[DFT-r2SCAN] BiS3Y6 (P21/m): unit cell volume = 515.0 Å³, number of atoms in the cell = 20
[rev-vdW-DF2] Ge2SSe (Pmn21): unit cell volume = 178.5 Å³, number of formula units Z = 2
[DFT-r2SCAN] InNaSe2 (I-42d): unit cell volume = 485.5 Å³, number of atoms in the cell = 16
[DFT-PBE] TiNbPt4Al2 (P4/mmm): unit cell volume (Z = 1) = 124.6 Å³, volume per atom = 15.57 Å³